{"compound": "monoclinic Ca2Fe2N3", "space_group": "C2/m, monoclinic", "method": "r²SCAN", "unit-cell volume (14 atoms) [Å³]": 184.9}
{"compound": "PdSn4", "space_group": "Ccce", "method": "r²SCAN", "volume of the unit cell [Å³]": 482.8, "number of atoms in the cell": 20}
{"compound": "Na2H2P2O6·6H2O", "space_group": "C2/c", "method": "r²SCAN+rVV10", "unit cell volume [Å³]": 1067, "number of atoms in the cell": 120, "volume per atom [Å³]": 8.890}
{"compound": "Ir3Au", "space_group": "R-3m", "method": "GGA-PBEsol", "unit cell volume (hexagonal axes, Z = 3) [Å³]": 177.1, "volume per atom [Å³]": 14.76}
{"compound": "tetragonal Sc2PtCu2", "space_group": "I4/mmm, tetragonal", "method": "HSE", "volume of the unit cell (Z = 2) [Å³]": 162.6}
{"compound": "monoclinic In6NP3As2", "space_group": "Cm, monoclinic", "method": "PET-MAD-S 1.6 (machine-learned potential)", "volume of the conventional unit cell (Z = 2) [Å³]": 590.6}
{"compound": "rhombohedral InGaPAs", "space_group": "R3m, rhombohedral", "method": "r²SCAN", "volume of the conventional unit cell (hexagonal axes) [Å³]": 582.3, "number of atoms in the cell": 24}
{"compound": "rhombohedral InAu2Sb", "space_group": "R-3m, rhombohedral", "method": "r²SCAN", "cell volume (hexagonal axes, Z = 3) [Å³]": 274.6}
{"compound": "orthorhombic In3B2As5", "space_group": "Imm2, orthorhombic", "method": "BEEF-vdW", "unit-cell volume [Å³]": 453.5, "number of formula units Z": 2}
{"compound": "brannerite-type MgV2O6", "space_group": "C2/m", "method": "r²SCAN+U", "unit-cell volume (18 atoms) [Å³]": 201.8, "volume per atom [Å³]": 11.21}
{"compound": "sinoite (disilicon dinitride oxide)", "method": "LDA", "unit cell volume (20 atoms) [Å³]": 234.8}
{"compound": "tetragonal ZrTa2Al4", "space_group": "I4/mmm, tetragonal", "method": "SevenNet-0 (machine-learned potential)", "volume of the unit cell [Å³]": 252.9, "number of atoms in the cell": 14}
{"compound": "monoclinic BaSrTiTe2Se2", "space_group": "P2_1, monoclinic", "method": "r²SCAN", "cell volume [Å³]": 486.0, "number of atoms in the cell": 14}
{"compound": "orthorhombic La6MgSi2", "space_group": "Immm, orthorhombic", "method": "r²SCAN", "unit cell volume [Å³]": 1156, "number of atoms in the cell": 36}
{"compound": "orthorhombic Ag2MgCl2Br2", "space_group": "Cmmm, orthorhombic", "method": "vdW-DF2", "unit cell volume [Å³]": 382.5, "number of formula units Z": 2}
{"compound": "triclinic AsPTe3", "space_group": "P1, triclinic", "method": "HSE06+D3", "volume of the conventional unit cell [Å³]": 276.2, "number of formula units Z": 2}